Simulation summary

Hf2TiS6 (space group No. 12), V_S center, 4i position, fractional coordinates 0.37, 0, 0.98 by hybrid DFT (HSE06) (remark: further charges may be stable) → (+2/+1) double donor level above the valence band 0.69 eV, (+2/+1) double donor level below the conduction band 0.62 eV
bixbyite In2O3 (space group No. 206), V_O-H_i by hybrid DFT (HSE06) (remark: the atom fills the vacancy) → (+3/+1) transition level above the valence band 2.02 eV, (+3/+1) transition level below the conduction band 0.58 eV